Calculated properties

Calculations on HfZrNiGeSi (Cm) with r2SCAN yield a unit-cell volume (20 atoms) of 321.9 Å³.
With r2SCAN, we obtain for K₅PdSbH₂ (P4/mmm) a unit-cell volume of 275.3 Å³ and a number of atoms in the cell of 9.
With EAM (force field), we obtain for intermetallic Ti₂Ag (I4/mmm) a unit-cell volume of 107.4 Å³ and a number of atoms in the cell of 6.
With r2SCAN, we obtain for intermetallic BaPdAl (P4/nmm) a unit-cell volume of 174.5 Å³ and a number of atoms in the cell of 6.
Calculations on AlSF (Amm2) with SevenNet-l3i5+D3(BJ) (machine-learned potential) yield a unit-cell volume (Z = 2) of 104.7 Å³.
Calculations on CsCaBrCl2 (P4/mmm) with LDA yield a unit-cell volume of 154.3 Å³ and a number of formula units Z of 1.
With PET-MAD-S 1.6 (machine-learned potential), we obtain for Ga₂AlP₂Sb (P3m1) a unit-cell volume (6 atoms) of 138.2 Å³.
With PET-OMat-S (machine-learned potential), we obtain for La₂FeNiO₆ (lanthanum iron nickel oxide) (R3̄) a unit-cell volume (hexagonal axes) of 362.4 Å³ and a number of formula units Z of 3.
With PET-OMAD-S (machine-learned potential), we obtain for ZnIn2 (I4/mcm) a unit-cell volume (12 atoms) of 258.1 Å³.
Calculations on Sr₃SeTe₂ (P3̄m1) with PET-OMAD-S (machine-learned potential) yield a unit-cell volume (Z = 1) of 202.9 Å³.
With rev-vdW-DF2, we obtain for AuGa2Sb3As6 (P3m1) a unit-cell volume of 340.4 Å³ and a number of formula units Z of 1.
Calculations on Cd5(BO3)3Cl (Cm) with r2SCAN yield a unit-cell volume of 454.0 Å³ and a number of atoms in the cell of 36.
Calculations on ScIn₂AlN₄ (scandium indium aluminum nitride) (Cmmm) with PET-OMat-S (machine-learned potential) yield a unit-cell volume of 375.3 Å³, a number of atoms in the cell of 32 and a volume per atom of 11.73 Å³.
Calculations on Na₃AuCo₄O₈ (sodium gold cobalt oxide) (Imm2) with r2SCAN yield a unit-cell volume (32 atoms) of 323.9 Å³ and a volume per atom of 10.12 Å³.
Calculations on LiBe₂AlTe₄ (lithium beryllium aluminum telluride) (I4̄2m) with r2SCAN+rVV10 yield a unit-cell volume of 409.0 Å³ and a number of atoms in the cell of 16.
With r2SCAN, we obtain for intermetallic TiHg (P4/mmm) a unit-cell volume (Z = 1) of 37.13 Å³.
With PET-MAD-S 1.6 (machine-learned potential), we obtain for Cd3O2Cl2 (P21/c) a unit-cell volume (14 atoms) of 259.1 Å³.
With PBEsol, we obtain for intermetallic IrCoNiAl₃ (P3m1) a unit-cell volume of 73.59 Å³ and a number of formula units Z of 1.
With r2SCAN, we obtain for MgAlO(PO4) (C2/m) a unit-cell volume of 362.9 Å³ and a number of formula units Z of 4.
Calculations on intermetallic Co₃Ni₂ (C2/m) with PET-OMat-S (machine-learned potential) yield a unit-cell volume of 108.0 Å³ and a number of formula units Z of 2.
With r2SCAN, we obtain for TmCo₃B₂ (thulium cobalt boride) (P6/mmm) a unit-cell volume (6 atoms) of 62.88 Å³ and a volume per atom of 10.48 Å³.
Calculations on Cd4S3Se (R3m) with PET-OMat-S+D3(BJ) (machine-learned potential) yield a unit-cell volume (hexagonal axes) of 1249 Å³, a number of formula units Z of 6 and a volume per atom of 26.03 Å³.
With r2SCAN, we obtain for L21 Ru₂NbAl a unit-cell volume of 233.1 Å³ and a number of formula units Z of 4.
Calculations on SrPdBr6 (R-3) with r2SCAN yield a unit-cell volume (hexagonal axes) of 737.3 Å³ and a number of formula units Z of 3.
Calculations on SrZnSi (strontium zinc silicide) (Pnma) with MACE-MPA-0 (machine-learned potential) yield a unit-cell volume (Z = 4) of 268.8 Å³ and a volume per atom of 22.40 Å³.
With WC, we obtain for intermetallic OsGa (Pm3̄m) a unit-cell volume (2 atoms) of 27.67 Å³.
With r2SCAN, we obtain for K₂MgGeS₄ (I4̄2m) a unit-cell volume of 381.9 Å³ and a number of formula units Z of 2.
With r2SCAN, we obtain for Fe₃Co₃Si₂ (iron cobalt silicide) (Pmmm) a unit-cell volume (8 atoms) of 87.36 Å³ and a volume per atom of 10.92 Å³.
Calculations on MgCN₂ (C2/m) with PBEsol yield a unit-cell volume (Z = 2) of 86.57 Å³.
Calculations on La₂FeCdO₆ (lanthanum iron cadmium oxide) (R3̄) with r2SCAN yield a unit-cell volume (hexagonal axes) of 393.5 Å³ and a number of atoms in the cell of 30.
Calculations on Li₆SiWS₈ (P4̄2m) with PET-MAD-S 1.6 (machine-learned potential) yield a unit-cell volume (Z = 1) of 425.7 Å³ and a volume per atom of 26.61 Å³.
With r2SCAN+U, we obtain for Fe2Mo3O12 (Pbcn) a unit-cell volume of 1127 Å³ and a number of atoms in the cell of 68.